Computed values

compound & symmetry & system & functional & result & experiment \\
\hline
LiInSi2O6 & C2/c & - & r2SCAN+rVV10, harmonic, at constant volume & r2SCAN harmonic phonon heat capacity at 298 K 164 J/(mol K) & - \\
orthorhombic Zn$_2$CuLa$_3$ & Cmmm & - & r²SCAN & E$_{hull}$ 19 meV atom⁻¹; cohesive energy E$_c$ 3.36 eV per atom; N(E$_F$) 0.89 per eV per atom; bare Sommerfeld coefficient 12.54 mJ/(mol K²); volumetric mass density 6.60 g cm⁻³ & - \\
orthorhombic Y$_3$La$_3$Si$_4$ & Amm2 & - & r²SCAN & E$_{hull}$ 94 meV atom⁻¹; cohesive energy E$_c$ 4.96 eV per atom; N(E$_F$) 0.70 per eV per atom; bare Sommerfeld coefficient 16.4 mJ/(mol K²); volumetric mass density 5.15 g cm⁻³ & - \\
Ag6InGa12 & R-3m & - & r²SCAN & E$_{hull}$ 86 meV atom⁻¹; cohesive energy E$_c$ 2.75 eV per atom; N(E$_F$) 0.31 per eV per atom; bare Sommerfeld coefficient 14.1 mJ/(mol K²); volumetric mass density 7.42 g cm⁻³ & - \\
AgIr4S8 & C2/m & - & r²SCAN & E$_{hull}$ 0.0 meV atom⁻¹; cohesive energy E$_c$ 4.71 eV per atom; N(E$_F$) 0.32 per eV per atom; bare Sommerfeld coefficient 9.9 mJ/(mol K²); volumetric mass density 8.24 g cm⁻³; formation energy with SOC -0.481 eV per atom & - \\
monoclinic Au$_3$AgSc & Cm & - & r²SCAN & E$_{hull}$ 35 meV atom⁻¹; cohesive energy E$_c$ 3.96 eV per atom; N(E$_F$) 0.29 per eV per atom; bare Sommerfeld coefficient 3.45 mJ/(mol K²); volumetric mass density 13.95 g cm⁻³; formation energy with SOC -0.537 eV per atom & - \\
orthorhombic InRu$_5$Y$_6$ & Cmmm & - & r²SCAN & E$_{hull}$ 31 meV atom⁻¹; cohesive energy E$_c$ 5.24 eV per atom; N(E$_F$) 0.38 per eV per atom; bare Sommerfeld coefficient 10.8 mJ/(mol K²); volumetric mass density 7.77 g cm⁻³ & - \\
orthorhombic Ga$_4$Ca$_3$Sr$_3$ & Amm2 & - & r²SCAN & E$_{hull}$ 69 meV atom⁻¹; cohesive energy E$_c$ 2.67 eV per atom; N(E$_F$) 0.79 per eV per atom; bare Sommerfeld coefficient 18.7 mJ/(mol K²); volumetric mass density 3.47 g cm⁻³ & - \\
orthorhombic Ga$_5$Zn$_6$Ag & Pmmm & - & r²SCAN & E$_{hull}$ 90 meV atom⁻¹; cohesive energy E$_c$ 2.08 eV per atom; N(E$_F$) 0.25 per eV per atom; bare Sommerfeld coefficient 7.2 mJ/(mol K²); volumetric mass density 7.05 g cm⁻³ & - \\
orthorhombic Pd$_6$SrSi$_6$ & Ibam & - & r²SCAN & E$_{hull}$ 0.0 meV atom⁻¹; cohesive energy E$_c$ 4.81 eV per atom; N(E$_F$) 0.27 per eV per atom; bare Sommerfeld coefficient 8.3 mJ/(mol K²); volumetric mass density 7.30 g cm⁻³ & - \\
cubic GaPtSb & F-43m & - & r²SCAN & E$_{hull}$ 139 meV atom⁻¹; cohesive energy E$_c$ 4.13 eV per atom; N(E$_F$) 0.31 per eV per atom; bare Sommerfeld coefficient 2.19 mJ/(mol K²); volumetric mass density 10.47 g cm⁻³; formation energy with SOC -0.425 eV per atom & - \\
cubic Fe$_4$VHf & F-43m & - & r²SCAN & E$_{hull}$ 83 meV atom⁻¹; cohesive energy E$_c$ 5.06 eV per atom; N(E$_F$) 0.83 per eV per atom; bare Sommerfeld coefficient 11.76 mJ/(mol K²); volumetric mass density 9.19 g cm⁻³; formation energy with SOC -0.111 eV per atom & - \\
ZrCuSiP & P4/nmm & - & r²SCAN & C$_V$ at 50 K 14.0 J/(mol K); C$_V$ at 100 K 45.6 J/(mol K); C$_V$ at 200 K 78.4 J/(mol K); C$_V$ at 298 K 89.2 J/(mol K); C$_V$ at 600 K 96.8 J/(mol K); C$_V$ at 1000 K 98.8 J/(mol K) & - \\
tetragonal rutile vanadium dioxide (VO2) & - & - & PBEsol+DMFT & Sommerfeld coefficient γ 21.414 mJ/(mol K²) & - \\
tetragonal SnPt$_4$Sr$_2$Ge$_3$ & P-4m2 & - & r²SCAN & E$_{hull}$ 26 meV atom⁻¹; cohesive energy E$_c$ 4.95 eV per atom; N(E$_F$) 0.41 per eV per atom; bare Sommerfeld coefficient 9.7 mJ/(mol K²); volumetric mass density 10.46 g cm⁻³; formation energy with SOC -0.808 eV per atom & - \\
tetragonal PtRhLaAs$_2$ & P4/nmm & - & r²SCAN & E$_{hull}$ 58 meV atom⁻¹; cohesive energy E$_c$ 5.20 eV per atom; N(E$_F$) 0.30 per eV per atom; bare Sommerfeld coefficient 3.55 mJ/(mol K²); volumetric mass density 10.12 g cm⁻³; formation energy with SOC -1.035 eV per atom & - \\
orthorhombic CoSc$_3$C$_4$ & Immm & - & r²SCAN & vib. entropy (50 K) 2.4 J/(mol K); vib. entropy (100 K) 18.4 J/(mol K); vib. entropy (200 K) 70.4 J/(mol K); vib. entropy (298 K) 120.8 J/(mol K); vib. entropy (600 K) 236.0 J/(mol K); vib. entropy (1000 K) 331.2 J/(mol K) & - \\
orthorhombic Mo$_3$NbTaHf & Cmm2 & cell parameters taken from TiTaNbMo$_3$ & PBEsol+DMFT & Sommerfeld coefficient γ 13.920 mJ/(mol K²) & - \\
orthorhombic In$_2$RuMg$_8$ & Immm & - & r²SCAN & E$_{hull}$ 38 meV atom⁻¹; cohesive energy E$_c$ 2.33 eV per atom; N(E$_F$) 0.40 per eV per atom; bare Sommerfeld coefficient 10.3 mJ/(mol K²); volumetric mass density 3.75 g cm⁻³ & - \\
tetragonal zirconium oxysulfide (ZrOS) & - & - & PET-OMAD-S (machine-learned potential) & entropy (298.15 K) 59.16 J/(mol K) & - \\
tetragonal Mg$_2$La$_2$Te$_5$ & P-4m2 & - & PET-MAD, harmonic, on a structure that the potential relaxed and DFT didn't & MLIP ratio of the top to the bottom of the first phonon gap (1 if gapless) 1.53; E$_{ZP}$ (ML potential) 22.6 meV atom⁻¹; harmonic lattice entropy at 298 K from ML force field phonons 390.6 J/(mol K) & - \\
orthorhombic GaB$_4$P$_4$Sb & Imm2 & - & r²SCAN & lowest zone-centre optic mode frequency (negative when imaginary) 102.7 cm-1; average linear thermal expansion coefficient at 300 K 3.421 ×10⁻⁶ K⁻¹; Gruneisen gamma at 300 K 0.678; C$_p$ at 300 K 174.2 J/(mol K); entropy (298.15 K) 159.3 J/(mol K) & - \\
Mn4FeGa & C2/m & - & PBEsol+DMFT & Sommerfeld coefficient γ 77.88 mJ/(mol K²) & - \\
Y5NiS4 & C2/m & - & r²SCAN & E$_{hull}$ 22 meV atom⁻¹; cohesive energy E$_c$ 5.60 eV per atom; N(E$_F$) 0.50 per eV per atom; bare Sommerfeld coefficient 11.7 mJ/(mol K²); volumetric mass density 4.88 g cm⁻³ & - \\
orthorhombic Nb$_3$Al & Immm & - & PBEsol+DMFT & Sommerfeld coefficient γ 10.696 mJ/(mol K²) & Nb3Al (Pm-3n): Sommerfeld coefficient 30.128 mJ/(mol K²) (solid-state reacted high-purity powder, annealed at 700 C) \\
hexagonal AuEuAs & P6$_3$/mmc & - & r²SCAN & E$_{hull}$ 0.0 meV atom⁻¹; cohesive energy E$_c$ 3.88 eV per atom; N(E$_F$) 0.14 per eV per atom; bare Sommerfeld coefficient 0.96 mJ/(mol K²); volumetric mass density 9.92 g cm⁻³; formation energy with SOC -1.065 eV per atom & - \\
orthorhombic dicobalt nitride (Co2N) & Pnnm & under +3.6% shear between [001] and [100] & PBEsol+DMFT & Sommerfeld coefficient γ 13.578 mJ/(mol K²) & - \\
Mn3VSe8 & R-3m & - & r2SCAN+rVV10 & E$_{hull}$ 14 meV atom⁻¹; cohesive energy E$_c$ 3.79 eV per atom; N(E$_F$) 0.29 per eV per atom; bare Sommerfeld coefficient 8.0 mJ/(mol K²); volumetric mass density 5.47 g cm⁻³ & - \\
tetragonal RuY$_2$Ca & P4/mmm & - & PBEsol+DMFT & Sommerfeld coefficient γ 6.024 mJ/(mol K²) & - \\
orthorhombic RhRuV$_2$ & Amm2 & - & r²SCAN & E$_{hull}$ 22 meV atom⁻¹; cohesive energy E$_c$ 5.63 eV per atom; N(E$_F$) 0.61 per eV per atom; bare Sommerfeld coefficient 5.76 mJ/(mol K²); volumetric mass density 9.43 g cm⁻³ & - \\
orthorhombic PdNb$_3$ & Cmmm & - & r²SCAN & E$_{hull}$ 16 meV atom⁻¹; cohesive energy E$_c$ 6.02 eV per atom; N(E$_F$) 0.80 per eV per atom; bare Sommerfeld coefficient 7.52 mJ/(mol K²); volumetric mass density 9.35 g cm⁻³ & - \\
tetragonal Pd$_2$RhV$_2$ & I4/mmm & - & r²SCAN & E$_{hull}$ 24 meV atom⁻¹; cohesive energy E$_c$ 4.94 eV per atom; N(E$_F$) 0.56 per eV per atom; bare Sommerfeld coefficient 6.60 mJ/(mol K²); volumetric mass density 9.89 g cm⁻³ & - \\